Computed values

With r²SCAN + SOC, we obtain for CuPtAsS2 [Cmc21] (remark: The undoped crystal's own electrons and holes change the coefficient by 10 μV/K or more up to 10²⁰ per cm³ at 300 K, up to 10²⁰ at 600 K and up to 10²¹ at 900 K, and the second set's often at heavier doping and lower temperature too. Those values, of which some even have their sign reversed, hang on the overlap, and on giving electrons and holes the same relaxation time. r2SCAN can close a real gap. HSE06 gives these bands a gap of 0.43 eV) a undoped Seebeck coefficient (300 K) of -29 μV/K, a undoped Seebeck coefficient (600 K) of -41 μV/K and a undoped Seebeck coefficient (900 K) of -42 μV/K. With r²SCAN + SOC, we obtain for Ba5Sb2OSe [P4/mmm] (remark: The undoped crystal's own electrons and holes change the coefficient by 10 μV/K or more up to 10¹⁸ per cm³ at 900 K, and the second set's often at heavier doping and lower temperature too. Those values hang on the gap, and on giving electrons and holes the same relaxation time. r2SCAN usually makes a gap too narrow) a undoped Seebeck coefficient (a, 600 K) of 11 μV/K, a undoped Seebeck coefficient (a, 900 K) of -14 μV/K, a undoped Seebeck coefficient (c, 600 K) of -529 μV/K and a undoped Seebeck coefficient (c, 900 K) of -300 μV/K. Calculations on BaAsF [Cmcm, orthorhombic] with HSE06 + SOC yield a undoped Seebeck coefficient (a, 300 K) of -1 μV/K, a undoped Seebeck coefficient (a, 600 K) of -3 μV/K, a undoped Seebeck coefficient (a, 900 K) of -5 μV/K, a undoped Seebeck coefficient (b, 300 K) of 0 μV/K, a undoped Seebeck coefficient (b, 600 K) of 4 μV/K and a undoped Seebeck coefficient (b, 900 K) of 2 μV/K. With HSE06 + SOC, we obtain for ZnGa2Te3S [P1] a undoped Seebeck coefficient (best conducting, 900 K) of -349 μV/K, a undoped Seebeck coefficient (second, 900 K) of -404 μV/K and a undoped Seebeck coefficient (third, 900 K) of -682 μV/K. Calculations on Au3P11 [Cm, monoclinic] with HSE06 + SOC yield a undoped Seebeck coefficient (best conducting, 600 K) of 416 μV/K, a undoped Seebeck coefficient (best conducting, 900 K) of 298 μV/K, a undoped Seebeck coefficient (second, 600 K) of 128 μV/K, a undoped Seebeck coefficient (second, 900 K) of 105 μV/K, a undoped Seebeck coefficient (third, 600 K) of -166 μV/K and a undoped Seebeck coefficient (third, 900 K) of -77 μV/K. Calculations on RbCuO [I4/mmm, tetragonal] with r²SCAN + SOC (remark: The undoped crystal's own electrons and holes change the coefficient by 10 μV/K or more up to 10¹⁸ per cm³ at 900 K, and the second set's often at heavier doping and lower temperature too. Those values hang on the gap, and on giving electrons and holes the same relaxation time. r2SCAN usually makes a gap too narrow; The holes are so heavy that they may hop rather than move in bands, which the calculation assumes) yield a undoped Seebeck coefficient (900 K) of -819 μV/K. Calculations on Cu2ZnSnTe2Se2 [C2, monoclinic] with r²SCAN + SOC (remark: The undoped crystal's own electrons and holes change the coefficient by 10 μV/K or more up to 10¹⁹ per cm³ at 300 K, up to 10²⁰ at 600 K and up to 10²⁰ at 900 K, and the second set's often at heavier doping and lower temperature too. Those values, of which some even have their sign reversed, hang on the gap, and on giving electrons and holes the same relaxation time. r2SCAN usually makes a gap too narrow. HSE06 gives these bands a gap of 0.50 eV) yield a undoped Seebeck coefficient (300 K) of -96 μV/K, a undoped Seebeck coefficient (600 K) of -73 μV/K and a undoped Seebeck coefficient (900 K) of -50 μV/K. Calculations on AgMgGaSe3 [Cm] with r²SCAN + SOC (remark: The undoped crystal's own electrons and holes change the coefficient by 10 μV/K or more up to 10¹⁹ per cm³ at 900 K, and the second set's often at heavier doping and lower temperature too. Those values hang on the gap, and on giving electrons and holes the same relaxation time. r2SCAN usually makes a gap too narrow. HSE06 gives these bands a gap of 1.30 eV) yield a undoped Seebeck coefficient (best conducting, 600 K) of -209 μV/K, a undoped Seebeck coefficient (best conducting, 900 K) of -133 μV/K, a undoped Seebeck coefficient (second, 600 K) of -599 μV/K, a undoped Seebeck coefficient (second, 900 K) of -424 μV/K, a undoped Seebeck coefficient (third, 600 K) of -655 μV/K and a undoped Seebeck coefficient (third, 900 K) of -454 μV/K. With r²SCAN + SOC, we obtain for PrRhC2 [Amm2, orthorhombic] (remark: The undoped crystal's own electrons and holes change the coefficient by 10 μV/K or more up to 10²¹ per cm³ at 300 K, up to 10²¹ at 600 K and up to 10²¹ at 900 K, and the second set's often at heavier doping and lower temperature too. Those values, of which some even have their sign reversed, hang on the overlap, and on giving electrons and holes the same relaxation time. r2SCAN can close a real gap) a undoped Seebeck coefficient (c, 300 K) of 14 μV/K, a undoped Seebeck coefficient (c, 600 K) of 28 μV/K and a undoped Seebeck coefficient (c, 900 K) of 42 μV/K. Calculations on ordered HgTe0.8Se0.2 [R3m, rhombohedral] with HSE06 + SOC yield a undoped Seebeck coefficient (300 K) of -14 μV/K, a undoped Seebeck coefficient (600 K) of -45 μV/K and a undoped Seebeck coefficient (900 K) of -44 μV/K. With r²SCAN + SOC, we obtain for spinel MgRh2O4 (remark: The undoped crystal's own electrons and holes change the coefficient by 10 μV/K or more up to 10¹⁸ per cm³ at 900 K, and the second set's often at heavier doping and lower temperature too. Those values hang on the gap, and on giving electrons and holes the same relaxation time. r2SCAN usually makes a gap too narrow. HSE06 gives these bands a gap of 3.12 eV; The holes are so heavy that they may hop rather than move in bands, which the calculation assumes) a undoped Seebeck coefficient (900 K) of -872 μV/K. With r²SCAN + SOC, we obtain for Nb2S9 [P-1, triclinic] (remark: The undoped crystal's own electrons and holes change the coefficient by 10 μV/K or more up to 10¹⁸ per cm³ at 900 K, and the second set's often at heavier doping and lower temperature too. Those values hang on the gap, and on giving electrons and holes the same relaxation time. r2SCAN usually makes a gap too narrow. HSE06 gives these bands a gap of 2.04 eV) a undoped Seebeck coefficient (best conducting, 600 K) of -685 μV/K, a undoped Seebeck coefficient (best conducting, 900 K) of -467 μV/K, a undoped Seebeck coefficient (second, 600 K) of -517 μV/K and a undoped Seebeck coefficient (second, 900 K) of -398 μV/K. Calculations on BaMg2Ge2 [I4/mmm, tetragonal] with r²SCAN + SOC (remark: The undoped crystal's own electrons and holes change the coefficient by 10 μV/K or more up to 10²⁰ per cm³ at 300 K, up to 10²¹ at 600 K and up to 10²¹ at 900 K, and the second set's often at heavier doping and lower temperature too. Those values, of which some even have their sign reversed, hang on the overlap, and on giving electrons and holes the same relaxation time. r2SCAN can close a real gap. HSE06 gives these bands no gap) yield a undoped Seebeck coefficient (a, 300 K) of 9 μV/K, a undoped Seebeck coefficient (a, 600 K) of 13 μV/K, a undoped Seebeck coefficient (a, 900 K) of 17 μV/K, a undoped Seebeck coefficient (c, 300 K) of -20 μV/K, a undoped Seebeck coefficient (c, 600 K) of -61 μV/K and a undoped Seebeck coefficient (c, 900 K) of -96 μV/K.